Ba₆Mo₃O₁₄ [P3]
functional: DFT-HSE06
high-frequency dielectric constant: 3.52
index of refraction: 1.88
birefringence δ: 0.017
reflectance in the transparent region below the gap: 0.093
αe: 45.8 Å³ per formula unit

SmHP₄O₁₂ [P1̄]
functional: DFT-r2SCAN
C44: 30.1 GPa
C55: 39.7 GPa
C66: 23.9 GPa
C14: -5.0 GPa
C15: -3.9 GPa
C16: -15.5 GPa